Compound, Symmetry, System, measured, Functional, Remark, Conduction band minimum below the vacuum level [eV]
Sb2S3, P21/m, "sheet, 3 layers", -, rVV10, -, 4.40
Sn2S3Se, "Cm, #8", "ultrathin sheet, 2 layers", -, r2SCAN+D3(BJ), doubtful, 5.40
orthorhombic lutetium orthoaluminate(100), -, "2 O termination above Lu, from the bulk band edges", -, r2SCAN, -, 0.30
EuFCl(100), "P4/nmm, #129", 4.0 Å film, -, r2SCAN, -, 2.06
Cu2InGaTe4, I-42m, "(101) surface, ending in In over Te, from the bulk band edges", -, HSE06, -, 4.16
α-trisilicon tetranitride(0001), "P31c, #159", "3 N termination above Si3N, from the bulk band edges", Si3N4 (amorphous): surface electron affinity 2 eV, r2SCAN, -, 1.54
RbKCdO2(100), "I4mm, #107", 8.0 Å film, -, LDA, -, 1.53
alpha-zinc metaphosphate(110), "C2/c, #15", "O termination above ZnO, from the bulk band edges", -, HSE06, -, 2.10
BaMgMnF7(010), "P21/c, #14", "2 F termination above BaF, from the bulk band edges", -, HSE06, -, 3.68
Ca3AlN3(010), "P21/c, #14", "2 Ca termination above Ca, from the bulk band edges", -, r2SCAN, -, 0.03
Ag2Ga2Te3Se, C2, "(001) surface, ending in Te over Ga, from the bulk band edges", -, HSE06, -, 4.31
Cd2BeO3(110), "Cmc21, #36", "CdBeO termination above O, from the bulk band edges", -, HSE06, -, 4.30
Ba2LaFe3O9, P-3m1, "(10-11) surface, ending in half a plane of FeO2 over LaO, FeO2 and BaO, from the bulk band edges", -, r2SCAN, -, 4.31
Ca4N2S, Cmcm, "(001) surface, ending in Ca over N, from the bulk band edges", -, r2SCAN, -, 1.10
LaSeCl, Pnma, "(001) surface, ending in Cl over La, from the bulk band edges", -, HSE06, -, 3.64
FrRuF6, R-3m, "(11-20) surface, 12.2 Å film", -, r2SCAN+D3(BJ), -, 6.20
MgGe2I6, "C2/m, #12", "ultrathin sheet, 2 layers", -, MS0, -, 3.34
Ag2CdSiTe2Se2(101), "Fmm2, #42", "Se termination above CdSi, from the bulk band edges", -, r2SCAN+rVV10, -, 5.57
HfZrVS6, "Cm, #8", "ultrathin sheet, 1 layer", -, r2SCAN+D3(BJ), -, 6.09
Mg(OH)F (magnesium hydroxide fluoride), "Pnma, #62", "(100) surface plane, O termination above H, from the bulk band edges", -, r2SCAN, -, 0.87
Cu2MnGeS4(120), "Pmn21, #31", "CuS termination above MnS and S, from the bulk band edges", -, r2SCAN, -, 3.98
Ag2Cu(NO3)4(001), "P-1, #2", "O (out of NO) termination above O (out of NO), half a layer of O, N (out of NO), N, 2 O, Ag, Cu, Ag, 2 O, N, NO, 4 O, NO, O, NO and O, from the bulk band edges", -, HSE06, -, 5.31
monoclinic aluminum orthoniobate(010), -, "AlNbO4 termination above AlNbO4, from the bulk band edges", -, HSE06, -, 4.66
hexagonal Gd2O3, P-3m1, "(10-11) surface, ending in half a plane of O over Gd, from the bulk band edges", Gd2O3 (Ia-3): surface electron affinity 2.5 eV, HSE06, -, 1.13